First-principles data

compound, space group, case, experiment, theory, remark, result
SnSi5, "I-4m2, tetragonal", -, -, GFN1-xTB (tight binding), -, incompressibility 81 GPa
Pd2SI2, I41/amd, -, -, HSE06 hybrid DFT, -, calculated minimum direct energy gap 1.99 eV
gold(I) cyanide, "P6mm, hexagonal", -, "density = 7.2 g/cm³ (hexagonal, 298 K)", rev-vdW-DF2, -, density ρ 7.27 g/cm3; ΔE vs. competing phases 393 meV per atom
LiAlPo2, I-42d, -, -, HSEsol, -, net magnetization 0.00 Bohr magnetons per atom
LiVCl3, "P6322, hexagonal", -, -, r²SCAN+U, -, largest atomic magnetic moment 2.45 μ_B; volume magnetization μ0M 0.00 T; E(lowest non-FM order) − E(FM) -124 meV per magnetic atom
Li2InSb, "P4/mmm, tetragonal", +2.4% (001) biaxial strain, -, DFT (PBEsol), "doubtful: the k-mesh, or the interpolation on it, may be too coarse", volume per atom 20.4 Å³/atom
Mg5Pb, R3, -, -, r2SCAN meta-GGA, -, ΔHf -0.01 eV per atom
NiAg3, "P-6m2, hexagonal", -, -, DFT (PBE), doubtful, maximum site-projected spin moment 0.029 μ_B